[r2SCAN] LaMg₂Ga (Cmcm, orthorhombic): unit cell volume = 394.2 Å³, number of formula units Z = 4
[r²SCAN+rVV10] Ra₂Ca₂Hg (Immm, orthorhombic): unit cell volume = 461.9 Å³, number of atoms in the cell = 10
[r²SCAN+rVV10] Hg(AsF₆)F (P2₁/c, monoclinic): unit cell volume = 502.9 Å³, number of atoms in the cell = 36
[r²SCAN+rVV10] Sc₆Ru₂LiAg₃ (I4mm, tetragonal): unit cell volume (Z = 2) = 443.4 Å³